DFT results

We ran DFT-r2SCAN on BaIn4P (Cmmm, No. 65) and found that its energy of formation is -0.35 eV/atom.
We ran DFT-PBEsol on InB2N2P (P3m1, No. 156) and found that its energy of formation is -0.15 eV/atom.
We ran DFT-r2SCAN on AlWReO8 (P3m1) and found that its energy of formation is -2.27 eV/atom.
We ran DFT-HSE06 on Ba4Hf3PoO12 (R-3, No. 148) and found that its energy of formation is -3.02 eV/atom.
When RbBiF6 (rubidium hexafluorobismuthate) (R-3, No. 148) is calculated with r²SCAN+rVV10, the energy of formation is -2.44 eV/atom.
When TiNbAlC (P-6m2, No. 187) is calculated with DFT-PBEsol, the energy of formation is -0.71 eV/atom.
We ran DFT-r2SCAN on CaIrSb (Pnma, No. 62) and found that its energy of formation is -0.76 eV/atom.
We ran DFT-r2SCAN on PtAu3Al8 (Pm-3m) and found that its energy of formation is -0.61 eV/atom.
We ran rev-vdW-DF2 on NaBBr4 (Cmcm, No. 63) and found that its energy of formation is -0.80 eV/atom.
When Ni4BeB4 (C2/c, No. 15) is calculated with DFT-r2SCAN, the energy of formation is -0.22 eV/atom.
We ran MACE-MPA-0 (machine-learned potential) on TiW7 (Im-3m, No. 229) and found that its energy of formation is -0.08 eV/atom.
When SrLaI4 (C2/c, No. 15) is calculated with r²SCAN+rVV10, the energy of formation is -1.79 eV/atom.